DFT results

According to r2SCAN+rVV10, monoclinic SiTe2Se2 in P2_1 has a ρ of 4.62 g/cm³, an E_compound − E_competing phases of 30 meV atom⁻¹ and an energy of cohesion of 3.32 eV per atom.

At the LDA level, Sr2MgI6 in C2/m shows a computed E_g of 2.99 eV.

According to r²SCAN, Co2PdSe4 in Fd-3m has an electric field gradient asymmetry η at the selenium nucleus of 0.00.

According to r²SCAN, orthorhombic Hf4NiC2 in Cmcm has a real part of the relative permittivity at 633 nm of 2.4 and an imaginary relative permittivity (2nk) at 633 nm of 14.

According to r2SCAN+rVV10, Pm-3m ScPt(110) on I-43m Li3NbO4(110) (remark: this method failed a lab check: work of separation) has an ideal work of separation (W_sep) of 1.12 J/m^2.

At the r²SCAN level, tetragonal Mg2PdIn in P4/mmm shows an energy of the highest-frequency phonon mode of 35 meV.

At the r2SCAN+rVV10 level, rhombohedral CsScSe2 in R-3m shows a ΔE_f of -1.86 eV per atom.

According to r²SCAN, tetragonal BaCa2LaRu in P4/mmm has a net magnetization of 0.22 μ_B/atom.